formula; symmetry; case; functional; remark; net magnetization [μB/atom]
AlCrBi₂O₆; R3; using the Bi₂CrGaO₆ cell parameters; BLYP; -; 0.3
Ca₆P₂N; P2₁/c; -; r²SCAN+rVV10; -; 0.1
MnGdCsSe₃; Cmcm; -; r²SCAN+rVV10; -; 0.0
MoPt6Au; P4/mmm; -; r²SCAN; -; 0.0
UNa₃Se₄; Cmmm; -; r²SCAN+rVV10; -; 0.0
IrSn₇Pb₈Te₁₆; Cm; -; r²SCAN+rVV10; -; 0.0
GaWMn₂; Fm3̄m; -; r²SCAN; -; 1.3
Hf₂BaN₃; P6₃/mmc; -; r²SCAN; -; 0.0
Ta₂AlO₆; P4₂/mnm; -; r²SCAN; -; 0.0
Ni₇Co₂Mn₃; Pmmm; -; DFT-LDA; -; 1.1
Cs3Ce2NpTe6; C2/m; -; r²SCAN+rVV10; -; 0.0
AuCa₂SrBa; P4/mmm; -; r²SCAN; -; 0.0
IrAcRa₂O₆; C2/m; -; r²SCAN; -; 0.2
ScCo6P4; P-6m2; -; r²SCAN; -; 0.0
PuAgKCl₆; P3̄1c; -; r²SCAN+U; -; 0.4
MgCaBa₃; Pm3̄m; -; r²SCAN; -; 0.1
PtNiCo₂La₂; Imm2; -; GGA-PBEsol; -; 0.1
InGaAlSb3; Imm2; -; r²SCAN+rVV10; -; 0.0
Cr₂Y₂Si₂C; C2/m; -; r²SCAN; -; 0.0
PtCo₂Fe₅; R3m; under biaxial strain of +3% in the (0001) plane; HSE; -; 2.5
AlScMnO₄; R3m; -; r²SCAN+U; -; 0.0
Ti6C4As; Cmcm; -; r²SCAN; -; 0.0
VPd5; Cmmm; -; HISS; -; 0.3
CoGdGe; P4/nmm; -; r²SCAN; -; 0.0
wolframite-type NiMoO4; P2/c; -3% biaxial strain in the (001) plane, other dimensions held; GGA-PBEsol; not the ground state; 0.3
Au₂PdF₈; C2/m; -; r²SCAN+rVV10; -; 0.0
Ir₂K₃O₆; R3̄; -; r²SCAN; -; 0.0
NaNiC₂O₆; R3̄; -; r²SCAN+U; -; 0.1
Ba2CdTe3; Pnma; -; r²SCAN+rVV10; -; 0.0
IrRhLa₆; P3̄1c; -; r²SCAN; -; 0.0
BaMn2As2; I4/mmm; -; revTPSS; in its own antiferromagnetic order; 0.0
FeBa₂As₂; Ibam; -; r²SCAN+rVV10; -; 0.0